LaPd2Si in #166, fixed LaPd2Ga cell / HSE06 / min. optical phonon freq. at Γ (imag. as negative): 76.19 cm^-1
PdCuAu4 in #12 / r2SCAN / average QTAIM atomic volume of Pd: 15.7 Å³ / average QTAIM atomic volume of Cu: 11.7 Å³ / average QTAIM atomic volume of Au: 17.6 Å³
Ag4InF7 in #2 / HSE06 / calculated smallest direct band-gap energy Eg,dir: 1.88 eV / calculated band gap including spin-orbit coupling: 1.85 eV
ordered MnS0.4Te0.6 in #160 / PET-OMat-S (machine-learned potential) (remark: not the ground state) / min. optical phonon freq. at Γ (imag. as negative): 18.79 cm^-1
Ba2SiO4 (barium orthosilicate) in #62 / r2SCAN / average electron effective mass: 0.74 m0
Pd5InAl in #123 / r2SCAN / G: 44.3 GPa / Young modulus: 121 GPa / ν: 0.37 / crystal density: 9.95 g/cm3 / bulk modulus (K): 150 GPa / universal elastic anisotropy (AU): 0.60
BaPt2P3 in #14 / r2SCAN / energy above hull (E_hull): 0.0 meV atom⁻¹ / E_coh per atom: 4.97 eV per atom / crystal density: 7.58 g/cm3 / formation energy E_f calculated with spin–orbit coupling (SOC): -1.028 eV per atom
CsCaBiI6 in #149 / r2SCAN+rVV10 / energy above hull (E_hull): 52 meV atom⁻¹ / E_coh per atom: 2.80 eV per atom / crystal density: 4.24 g/cm3 / formation energy E_f calculated with spin–orbit coupling (SOC): -1.168 eV per atom
CsBa4CuTa2Nb4O20 in Pm / r2SCAN / total magnetic moment per atom: 0.00 Bohr magnetons per atom
AlPt in P4/mmm / LDA / atomic volume: 14.1 Å³ per atom
Na2GaMoF8 in #65 / r2SCAN+SOC / net spin magnetization: 0.22 T
2D heterostructure BiOBr/ZrS2 / r2SCAN+rVV10 / adhesion energy: 12.1 meV Å⁻² / d_interlayer: 3.36 Å / interface dipole energy: -0.0750 eV
C16H13ClO3S in #2 / r2SCAN+rVV10 / ΔEf: -0.16 eV per atom
Pd3Sn in #59 / r2SCAN / ε2^inter(3 eV): 9.0 / ε2^inter(5 eV): 5.9
ErNi3Al9 in #155 / r2SCAN / real part of the dielectric function at 633 nm: 11 / dielectric loss factor ε″ at 633 nm wavelength: 21
Cs3B6H12Se4Br in #186, B antisite on the Se site, Wyckoff position 6c at (0.23, 0.77, 0.6), chemical potentials set by the host's decomposition phases / r2SCAN with HSE06 band edges / formation energy in the +1 charge state with the Fermi level at the valence band maximum: 0.43 eV / formation energy in the 0 charge state with the Fermi level at the valence band maximum: 2.40 eV / formation energy in the -1 charge state with the Fermi level at the valence band maximum: 5.77 eV / formation energy in the -2 charge state with the Fermi level at the valence band maximum: 11.43 eV / formation energy in the -3 charge state with the Fermi level at the valence band maximum: 17.37 eV